| Compound | Symmetry | Theory | Cell volume (Z = 1) [Å³] | Volume per atom [Å³] |
|---|---|---|---|---|
| Li8 Nb1 O6 | P-1, no. 2 | r2SCAN | 129.6 | 8.640 |
| Ca1 Ge3 S4 | Pm, no. 6 | LDA | 161.3 | 20.16 |